At the r2SCAN+SOC level, holes in the valence band of tetragonal Sc2VO4(AsO4) (space group #119) shows a Seebeck coefficient at 900 K (doping 1e+18 per cm³) of 846 μV/K, a Seebeck coefficient at 900 K (doping 1e+19 per cm³) of 648 μV/K, a Seebeck coefficient at 900 K (doping 1e+20 per cm³) of 451 μV/K and a Seebeck coefficient at 900 K (doping 1e+21 per cm³) of 260 μV/K.

At the r2SCAN+SOC level, electrons in Ca3LaP2N (space group Immm) (remark: The undoped crystal's own electrons and holes change the coefficient by 10 μV/K or more up to 10¹⁸ per cm³ at 900 K, and the second set's often at heavier doping and lower temperature too. Those values hang on the gap, and on giving electrons and holes the same relaxation time. r2SCAN usually makes a gap too narrow. HSE06 gives these bands a gap of 1.41 eV) shows a Seebeck coefficient at 900 K (doping 1e+18 per cm³) of -443 μV/K, a Seebeck coefficient at 900 K (doping 1e+19 per cm³) of -360 μV/K, a Seebeck coefficient at 900 K (doping 1e+20 per cm³) of -185 μV/K and a Seebeck coefficient at 900 K (doping 1e+21 per cm³) of -88 μV/K.

According to r2SCAN+SOC, electrons in Sm3AlC (space group Pm-3m) (remark: The undoped crystal's own electrons and holes change the coefficient by 10 μV/K or more up to 10²¹ per cm³ at 300 K, up to 10²¹ at 600 K and up to 10²¹ at 900 K, and the second set's often at heavier doping and lower temperature too. Those values, of which some even have their sign reversed, hang on the overlap, and on giving electrons and holes the same relaxation time. r2SCAN can close a real gap) has a Seebeck coefficient at 900 K (doping 1e+18 per cm³) of 16 μV/K, a Seebeck coefficient at 900 K (doping 1e+19 per cm³) of 16 μV/K, a Seebeck coefficient at 900 K (doping 1e+20 per cm³) of 9 μV/K and a Seebeck coefficient at 900 K (doping 1e+21 per cm³) of -49 μV/K.

According to r2SCAN+SOC, holes in the valence band of orthorhombic Ba2TaO3N (space group #63) has a Seebeck coefficient at 900 K (doping 1e+18 per cm³) of 626 μV/K, a Seebeck coefficient at 900 K (doping 1e+19 per cm³) of 429 μV/K, a Seebeck coefficient at 900 K (doping 1e+20 per cm³) of 232 μV/K and a Seebeck coefficient at 900 K (doping 1e+21 per cm³) of 61 μV/K.

At the r2SCAN+SOC level, mobile electrons in monoclinic SmB3O6 (samarium metaborate) (space group #15) shows a Seebeck coefficient at 900 K (doping 1e+18 per cm³) of -798 μV/K, a Seebeck coefficient at 900 K (doping 1e+19 per cm³) of -599 μV/K, a Seebeck coefficient at 900 K (doping 1e+20 per cm³) of -401 μV/K and a Seebeck coefficient at 900 K (doping 1e+21 per cm³) of -202 μV/K.

According to r2SCAN+SOC, electrons in ZnS (space group P63mc) has a Seebeck coefficient at 900 K (doping 1e+18 per cm³) of -428 μV/K and a Seebeck coefficient at 900 K (doping 1e+20 per cm³) of -87 μV/K.

At the r2SCAN+SOC level, mobile electrons in rhombohedral CdPdF6 (space group #148) shows a Seebeck coefficient at 900 K (doping 1e+18 per cm³) of -857 μV/K, a Seebeck coefficient at 900 K (doping 1e+19 per cm³) of -658 μV/K, a Seebeck coefficient at 900 K (doping 1e+20 per cm³) of -460 μV/K and a Seebeck coefficient at 900 K (doping 1e+21 per cm³) of -261 μV/K.

At the HSE06+SOC level, holes in the valence band of rhombohedral Al3O3N (space group #166) shows a Seebeck coefficient at 900 K (doping 1e+18 per cm³) of 863 μV/K, a Seebeck coefficient at 900 K (doping 1e+19 per cm³) of 665 μV/K, a Seebeck coefficient at 900 K (doping 1e+20 per cm³) of 467 μV/K and a Seebeck coefficient at 900 K (doping 1e+21 per cm³) of 273 μV/K.

According to HSE06+SOC, holes in the valence band of c-sodium thioantimonate has a Seebeck coefficient at 900 K (doping 1e+18 per cm³) of 771 μV/K, a Seebeck coefficient at 900 K (doping 1e+19 per cm³) of 572 μV/K, a Seebeck coefficient at 900 K (doping 1e+20 per cm³) of 375 μV/K and a Seebeck coefficient at 900 K (doping 1e+21 per cm³) of 188 μV/K.

At the r2SCAN+SOC level, holes in the valence band of orthorhombic Rb2CrO4 (rubidium chromate) (space group #62) (remark: The holes are so heavy that they may hop rather than move in bands, which the calculation assumes) shows a Seebeck coefficient at 900 K (doping 1e+18 per cm³) of 880 μV/K, a Seebeck coefficient at 900 K (doping 1e+19 per cm³) of 681 μV/K, a Seebeck coefficient at 900 K (doping 1e+20 per cm³) of 483 μV/K and a Seebeck coefficient at 900 K (doping 1e+21 per cm³) of 284 μV/K.

At the r2SCAN+SOC level, holes in the valence band of rhombohedral Al2(CN2)3 (space group #167) shows a Seebeck coefficient at 900 K (doping 1e+18 per cm³) of 827 μV/K, a Seebeck coefficient at 900 K (doping 1e+19 per cm³) of 628 μV/K, a Seebeck coefficient at 900 K (doping 1e+20 per cm³) of 430 μV/K and a Seebeck coefficient at 900 K (doping 1e+21 per cm³) of 233 μV/K.

At the r2SCAN+SOC level, holes in the valence band of triclinic C9H6O7Sr (space group #2) (remark: The holes are so heavy that they may hop rather than move in bands, which the calculation assumes) shows a Seebeck coefficient at 900 K (doping 1e+18 per cm³) of 767 μV/K, a Seebeck coefficient at 900 K (doping 1e+19 per cm³) of 568 μV/K, a Seebeck coefficient at 900 K (doping 1e+20 per cm³) of 370 μV/K and a Seebeck coefficient at 900 K (doping 1e+21 per cm³) of 167 μV/K.

At the HSE06+SOC level, holes in the valence band of tetragonal Mg2ZnCrN4 (space group #121) shows a Seebeck coefficient at 900 K (doping 1e+18 per cm³) of 828 μV/K, a Seebeck coefficient at 900 K (doping 1e+19 per cm³) of 630 μV/K, a Seebeck coefficient at 900 K (doping 1e+20 per cm³) of 432 μV/K and a Seebeck coefficient at 900 K (doping 1e+21 per cm³) of 235 μV/K.

At the HSE06+SOC level, mobile electrons in orthorhombic RbSc3F10 (space group #51) shows a Seebeck coefficient at 900 K (doping 1e+18 per cm³) of -811 μV/K, a Seebeck coefficient at 900 K (doping 1e+19 per cm³) of -612 μV/K, a Seebeck coefficient at 900 K (doping 1e+20 per cm³) of -414 μV/K and a Seebeck coefficient at 900 K (doping 1e+21 per cm³) of -219 μV/K.

At the HSE06+SOC level, holes in the valence band of rhombohedral CuGeAsS (space group #160) shows a Seebeck coefficient at 900 K (doping 1e+18 per cm³) of -139 μV/K, a Seebeck coefficient at 900 K (doping 1e+19 per cm³) of 206 μV/K, a Seebeck coefficient at 900 K (doping 1e+20 per cm³) of 245 μV/K and a Seebeck coefficient at 900 K (doping 1e+21 per cm³) of 92 μV/K.

According to r2SCAN+SOC, electrons in anatase TiO2 (space group I41/amd) has a Seebeck coefficient at 900 K (doping 1e+18 per cm³) of -633 μV/K, a Seebeck coefficient at 900 K (doping 1e+19 per cm³) of -436 μV/K, a Seebeck coefficient at 900 K (doping 1e+20 per cm³) of -244 μV/K and a Seebeck coefficient at 900 K (doping 1e+21 per cm³) of -91 μV/K.